Simulation summary

Compound; Space group; Theory; Remark; Result
Mg3ZnO4; P3m1; PBE+D3(BJ); -; "unit cell volume 95.49 Å³; number of formula units Z 1"
Sn₂CuAu; P3̄m1, no. 164; GGA-PBEsol; -; unit cell volume (4 atoms) 81.27 Å³
Al₄In₂AsSb₅; P3m1, no. 156; BLYP; -; "unit cell volume (12 atoms) 393.8 Å³; volume per atom 32.82 Å³"
RhIr₃P₈; P1, no. 1; GGA-PBEsol; -; "unit cell volume 180.5 Å³; number of formula units Z 1"
Ni₂NaKO₄; Cm, no. 8; r2SCAN+U; -; "unit cell volume 172.6 Å³; number of formula units Z 2"
Gd3CuO6; P-1; GGA-PBEsol; -; "unit cell volume 131.2 Å³; number of atoms in the cell 10; volume per atom 13.12 Å³"
WCo8; I4/mmm; r²SCAN; doubtful; "unit cell volume (Z = 2) 203.3 Å³; volume per atom 11.30 Å³"
rock-salt gadolinium monoarsenide; -; SevenNet-0 (machine-learned potential); -; "unit cell volume 205.0 Å³; number of atoms in the cell 8"
sodium metaborate; P2₁/c, no. 14; r²SCAN; -; "unit cell volume 204.8 Å³; number of atoms in the cell 16"
Li2CuN; P3m1; PET-MAD-S 1.6 (machine-learned potential); -; "unit cell volume 85.75 Å³; number of atoms in the cell 8"
chromium sesquiselenide; R3̄, no. 148; DFT-LDA; -; "unit cell volume (hexagonal axes) 523.8 Å³; number of atoms in the cell 30"
Pd; Fm-3m; GGA-PBEsol; -; "unit cell volume 58.46 Å³; number of atoms in the cell 4"